{"compound": "CdZnTe2(100) [zincblende (110)] contacted by NdCd(110)", "method": "r2SCAN+rVV10 with HSE06 band edges", "remark": "this method failed a lab check: a barrier's change between two metals on one substrate; 4f levels left out", "electron barrier [eV]": 0.42, "hole barrier [eV]": 1.11}
{"compound": "HgCdTe2", "space_group": "Pnma", "method": "r2SCAN+rVV10 shifted to the HSE06 gap", "refractive index at 589 nm (along a)": 3.51, "refractive index at 589 nm (along b)": 3.41, "refractive index at 589 nm (along c)": 3.03}
{"compound": "HgF", "space_group": "I4/mmm", "method": "r2SCAN+rVV10", "electron density of states mass [m_e]": 0.54, "effective density of conduction states at 300 K [per cm³]": 1e+19, "hole mass [m_e]": 2.9, "hole density of states mass [m_e]": 6.6, "effective density of valence states at 300 K [per cm³]": 4.2e+20, "distance to the next valence band [eV]": 1.86}
{"compound": "SrVO3 deposited on 3C-SiC(001)", "method": "r2SCAN with HSE06 band edges", "remark": "this method failed its lab check", "electron barrier [eV]": -0.10, "hole barrier [eV]": 2.32}